Computed values

* SrNb2O6 (P21/c): r2SCAN highest polar LO phonon frequency 876 cm⁻¹
* P42/mnm SnO2(110) grown on I41/a HfGeO4(112), lattice match 2: r2SCAN+rVV10 with HSE06 band edges VBO (SnO2 relative to HfGeO4) 0.418 eV, CBO (SnO2 relative to HfGeO4) -2.97 eV
* Mn3ZnC (Pm-3m): r2SCAN per-atom electron population of the occupied Mn(3d) states 5.6, occupied Mn 3d band centre relative to E_F -2.87 eV, per-atom electron population of the occupied Zn(3d) states 10, occupied Zn 3d band centre relative to E_F -7.36 eV, per-atom electron population of the occupied C(2p) states 3.7, occupied C 2p band centre relative to E_F -4.94 eV
* Ti2AlO (P63/mmc): r2SCAN volume per atom 12.8 Å^3/atom
* sulvanite-type Cu3TaS4, copper vacancy (V_Cu): r2SCAN with HSE06 band edges no. of unpaired electrons for defect charge 0 1, no. of unpaired electrons for defect charge -1 0.00
* GdNpRu2 (P4/mmm), ruthenium-99 Mössbauer spectra: r2SCAN Ru IS vs. Ru metal -0.09 mm/s, Ru quadrupole coupling constant 0.04 mm/s, electric field gradient V_zz at Ru 0.54 ×10²¹ V/m², ruthenium electric field gradient (EFG) asymmetry parameter 0.00
* PbAc3Ga5O14 (P321): r2SCAN average atomic basin volume of lead from Bader analysis 13.4 Å^3, average atomic basin volume of gallium from Bader analysis 8.6 Å^3, average atomic basin volume of actinium from Bader analysis 22.0 Å^3, average atomic basin volume of oxygen from Bader analysis 14.6 Å^3
* CrPd4Pt3 (Immm): r2SCAN with spin–orbit coupling orbital magnetic moment of chromium with spins along c 0.103 Bohr magnetons
* La3CuSiSe7 (P63): r2SCAN+rVV10 averaged La self-IFC 108 N/m, averaged Cu self-IFC 87 N/m, averaged Si self-IFC 246 N/m, averaged Se self-IFC 115 N/m
* CeIr2Si (I41/amd): r2SCAN absorption cross section per unit volume of a small sphere in water from 400 to 700 nm 12 μm²/μm³, absorption cross section per unit volume of a small sphere in water from 700 to 1350 nm 3.9 μm²/μm³
* Ba2LuOsO6 (Fm-3m), osmium-189 Mössbauer spectra: r2SCAN Os Mössbauer isomer shift with respect to the ¹⁸⁹Ir source -0.09 mm/s
* D022 NbPd3 (I4/mmm), temperature: 300 K: r2SCAN (remark: metallic, and in good metals electrons carry most of the heat; the lattice part leaves out scattering by electrons, so may be too high) electronic contribution to the thermal conductivity at 300 K (Wiedemann–Franz law) 56 W/m-K, phonon thermal conductivity (κ_ph) 11 W/m-K, monoisotopic lattice thermal conductivity 11 W/m-K, lattice contribution to the thermal conductivity with 100 nm grains 8.4 W/m-K, lattice contribution to the thermal diffusivity 4.1 mm²/s, constant-volume volumetric heat capacity ρc_v 2.59 MJ/(m³ K), heat-capacity-weighted phonon–phonon linewidth in per cent of frequency 0.75
* Pd7AuP2 (I4/mmm): r2SCAN formation energy from the elements -0.39 eV atom⁻¹
* β-GaSe (P63/mmc), substitutional nickel impurity at the selenium site (Ni_Se), 1 out of 16: LDA (remark: doubtful: it includes the strain energy of another functional's geometry) substitutional energy 3.09 eV
* ZnTe (F-43m), +4.5% [110]/[001] shear strain: PBEsol lowest zone-center optical phonon frequency (negative if imaginary) 178.0 cm⁻¹
* Cs2CrH4F10 (P21/c), (011) surface, ending in HF (out of CsH2F) over HF2, CsH (out of CsH2F) and F: r2SCAN+U E_SS − E_V (filled surface states) 0.19 eV, mean in-plane tensile surface stress 0.1 N/m
* Ba2Ca2Bi2Se (I4/mmm): r2SCAN+rVV10 stiffness coefficient c11 84.8 GPa, stiffness coefficient c12 10.4 GPa, stiffness coefficient c13 10.0 GPa, stiffness coefficient c33 78.9 GPa, stiffness coefficient c44 13.7 GPa, stiffness coefficient c66 20.6 GPa
* ilmenite-type MgSnO3 (R-3): r2SCAN m*_DOS (electrons) 0.32 m0, CB effective density of states at 300 K 4.6e+18 cm⁻³, energy difference between the first and second conduction bands 3.20 eV, effective mass of a hole (m*_h) 2.7 m0, DOS effective mass m*_DOS (holes) 9.0 m0, effective DOS N_v (T = 300 K) 6.8e+20 cm⁻³
* In(101) coating on La2SiO5(−101): r2SCAN+rVV10 with HSE06 band edges φ_Bn 2.49 eV
* MgInCu4 (F-43m): HISS volume per atom 14.6 Å^3/atom
* Cu2SrSnSe4 (I-42m), at 4 gigapascals: TPSSh (remark: doubtful) calculated energy gap 0.20 eV
* CuGeS3 (P21/m), temperature: 600 K: r2SCAN+rVV10 frequency below which phonons contribute 50% of κ_L 65 cm⁻¹, frequency below which phonons contribute 90% of κ_L 134 cm⁻¹
* KIrS2 (R-3m): the relaxation of a second structure type (r2SCAN) DFT E_g(chalcopyrite) − E_g(original phase) -1.51 eV, relative volume change on going to the chalcopyrite phase 16.7 %
* TaF4 (I4/mmm): HSE06+D3(BJ) lowest zone-center optical phonon frequency (negative if imaginary) 86.73 cm⁻¹